Simulation summary

| Crystal | Space group | Functional | Calculated smallest direct band-gap energy Eg,dir [eV] |
|---|---|---|---|
| KZnSiP2 | C2/m | r²SCAN | 0.77 |